* SbPO<sub>4</sub> (P2<sub>1</sub>/m, No. 11): r2SCAN with independent particles and G0W0's gap, at 315 nm birefringence at 315 nm, if that lies below the direct gap 0.121, refractive index at 315 nm, if that lies below the direct gap 1.85